DFT results

DFT-r2SCAN gives CdInGaSe2Te2 (C2) a cell volume of 440.7 Å³, a number of formula units Z of 2 and a volume per atom of 31.48 Å³.

MACE-MPA-0+D3(BJ) (machine-learned potential) predicts that In$_{2}$ZnSnN$_{4}$ (Pm) has a unit cell volume (8 atoms) of 117.9 Å³.

DFT-r2SCAN gives SrPd$_{2}$P$_{4}$ (I4/mmm) a unit-cell volume (14 atoms) of 271.4 Å³.

PET-OMat-S (machine-learned potential) gives Hf$_{5}$MoN$_{6}$ (P$\bar{6}$2m) a conventional cell volume (12 atoms) of 136.6 Å³.